formula, symmetry, method, remark, result
La2VO5, I4/m, PBE+U, -, conventional cell volume 479.0 Å³; number of formula units Z 4
In3Al2Sb5, C2/m, DFT (PBEsol), -, conventional cell volume 514.5 Å³; number of formula units Z 2
Cs4HBrCl2, P2/m, r2SCAN+rVV10, -, conventional cell volume (Z = 1) 330.6 Å³; volume per atom 41.32 Å³
half-Heusler HoNiSb, -, rev-vdW-DF2, -, conventional cell volume 248.8 Å³; number of atoms in the cell 12; volume per atom 20.73 Å³
Sr2MnWO6, P2_1/c, CHGNet 0.3.0 (machine-learned potential), not the ground state, conventional cell volume 270.4 Å³; number of formula units Z 2
Tl2Pa2Se5, Cmce, r2SCAN+rVV10, -, conventional cell volume (Z = 4) 1003 Å³
CrGeTe3, R-3, rev-vdW-DF2, -, conventional cell volume (hexagonal axes) 838.8 Å³; number of atoms in the cell 30
LiLaSnP2, Pmmm, DFT (PBE), -, conventional cell volume 108.4 Å³; number of atoms in the cell 5
TaOBr2I, C2/m, rev-vdW-DF2, -, conventional cell volume 552.8 Å³; number of atoms in the cell 20
spinel HgAl2S4, -, r2SCAN+rVV10, -, conventional cell volume (56 atoms) 1086 Å³
Li2MgH4, Pbam, DFT (r2SCAN), -, conventional cell volume 131.3 Å³; number of atoms in the cell 14
Rb4AuBr3, Cmmm, BEEF-vdW, -, conventional cell volume (Z = 2) 726.9 Å³
TaZr3CN3, P4mm, vdW-DF3-opt2, -, conventional cell volume 94.51 Å³; number of formula units Z 1; volume per atom 11.81 Å³
CaMnRhP2, I-4m2, DFT (PBEsol), doubtful: it relaxed to a cell whose proportions differ from the given one's by over 8%, conventional cell volume (Z = 2) 149.2 Å³
ZrTi7N4, Amm2, DFT (r2SCAN), -, conventional cell volume (24 atoms) 307.7 Å³; volume per atom 12.82 Å³
ScPt2Ga, Fm-3m, DFT (PBE), -, conventional cell volume (16 atoms) 264.0 Å³